Computed values

Task: estimate the r²SCAN+rVV10 result for monoclinic La6Sb3AsS2 in C2/m.
Answer: S quadrupolar coupling magnitude 1.78 MHz and max. NQR freq. (S) 0.910 MHz

Task: estimate the r2SCAN meta-GGA result for cubic IrMg3Ba in Pm-3m.
Answer: DOS at the Fermi level 0.55 per eV per atom

Task: estimate the r2SCAN meta-GGA result for tetragonal PdVTi2 in P4/mmm (remark: With all its spins parallel, the crystal lies 17 meV per spin above this order in r2SCAN, which is far more than in the model. So its spins don't follow the model, and none of these values can be relied on).
Answer: mean V spin magnetic moment including the spin polarization it induces 1.04 Bohr magnetons

Task: estimate the r2SCAN meta-GGA result for monoclinic SnNbP2O8 in C2/m.
Answer: B_0 70 GPa

Q: What does r2SCAN meta-GGA give for orthorhombic Al2ZnCa2 in Immm?
A: The volume-normalised absorption cross-section of a small spherical particle in water over 400–700 nm is 18 μm²/μm³ and the volume-normalised absorption cross-section of a small spherical particle in water over 700–1350 nm is 3.9 μm²/μm³.

Q: What does r2SCAN meta-GGA give for tetragonal Zn3Ni12Cr in P4/mmm?
A: The average volume per atom is 11.0 Å3/atom.

Task: estimate the SevenNet-l3i5 (machine-learned potential) result for hexagonal NiVGe in P-62m.
Answer: Debye characteristic temperature from elastic data 360.3 K

Task: estimate the HSE06+SOC result for electrons in Mg2Te3O8 in C2/c.
Answer: maximum PF/τ at 300 K 17 ×10¹⁰ W/(m K² s), maximum PF/τ at 600 K 27 ×10¹⁰ W/(m K² s) and maximum PF/τ at 900 K 30 ×10¹⁰ W/(m K² s)